Crystal  Symmetry  Case  Method  Remark  Formation energy with Fermi level in mid gap [eV]
Ca3InP3  Pnma, #62  point defect P_i, in the growth that favours it most  r2SCAN with HSE06 band edges  further charges may be stable  1.67
BaSc2Te4  Pnma, #62  point defect I_Te, site 4c at 0.3 0.25 0.85, in the growth that favours it most  r2SCAN+rVV10 with HSE06 band edges  -  0.12
BiSb3Te6  R3m, #160  point defect V_Te, site 3a at 0 0 0.91, in the growth that favours it most  r2SCAN+rVV10 with HSE06 band edges  further charges may be stable  1.40
Ga7AlP8  F-43m  P vacancy, site 16e at 0.88 0.88 0.88, in the growth that favours it most  r2SCAN with HSE06 band edges  further charges may be stable  2.75
BaSi4O9  P-6c2  O vacancy, site 12l at 0.11 0.44 0.11, in the growth that favours it most  r2SCAN with HSE06 band edges  further charges may be stable  1.52
Zn(NH3)CO3  Pna2_1, #33  point defect F_O, site 4a at 0.22 0.97 0.17, in equilibrium with the phases into which the crystal would decompose  r2SCAN+rVV10 with HSE06 band edges  -  2.14
ordered GaSb0.5P0.5  I-42d, #122  point defect V_Ga, in the growth that favours it most  r2SCAN with HSE06 band edges  -  2.17
cubic BaO3Zr  Pm-3m, #221  point defect K_Ba, in the growth that favours it most  r2SCAN with HSE06 band edges  further charges may be stable  -0.70
CuRb2Se4Ta  Fddd, #70  point defect V_Cu, in the growth that favours it most  r2SCAN+rVV10 with HSE06 band edges  further charges may be stable  0.10
CaO4W  I4_1/a, #88  point defect N_O, in the growth that favours it most  r2SCAN with HSE06 band edges  -  2.09
In2Ge2O7  Fd-3m  F on O's site, site 48f at 0.42 0.12 0.12, in the growth that favours it most  r2SCAN with HSE06 band edges  further charges may be stable  -1.20
BiBrCdS2  C2/m, #12  point defect V_Cd, site 2a at 0 0 0, in the growth that favours it most  r2SCAN with HSE06 band edges  further charges may be stable  1.01
Cu2ZnSiS4  Pmn21  Zn on Si's site, in the growth that favours it most  r2SCAN with HSE06 band edges  -  0.69
AsFSrZn  P4/nmm, #129  point defect Zn_Sr, in the growth that favours it most  r2SCAN with HSE06 band edges  -  2.37
ordered ZnGe0.5Si0.5P2  I-4, #82  point defect Al_Zn, site 2a at 0 0 0, in the growth that favours it most  r2SCAN with HSE06 band edges  -  0.17
inverse perovskite OSnSr3  -  point defect H_i, in the growth that favours it most  r2SCAN+rVV10 with HSE06 band edges  further charges may be stable  1.25
ordered Cd0.5Zn0.5Te  P3m1, #156  point defect N_Te, site 1b at 1/3 2/3 0.85, in the growth that favours it most  r2SCAN+rVV10 with HSE06 band edges  -  2.06
Ca2LaNbO6  R3, #146  point defect Zr_La, in the growth that favours it most  r2SCAN with HSE06 band edges  further charges may be stable  -0.97
antifluorite Na2Se  Fm-3m, #225  point defect N_Se, in the growth that favours it most  r2SCAN+rVV10 with HSE06 band edges  -  2.56
Li4P2Sr  R-3m, #166  point defect Sr_Li, site 6c at 0 0 0.43, in the growth that favours it most  r2SCAN with HSE06 band edges  -  0.88
antiperovskite Ca3SnO  Pm-3m  interstitial Sn, in the growth that favours it most  r2SCAN with HSE06 band edges  further charges may be stable  4.21
Li7O6Ta  R3, #146  point defect Li_i, in the growth that favours it most  r2SCAN with HSE06 band edges  further charges may be stable  -1.24
alpha-FSY  P4/nmm, #129  point defect V_F, in the growth that favours it most  r2SCAN with HSE06 band edges  -  -0.32
Cu2Ga2SeS3  C2  F on S's site, site 4c at 0.25 0.24 0.25, in the growth that favours it most  r2SCAN with HSE06 band edges  -  1.58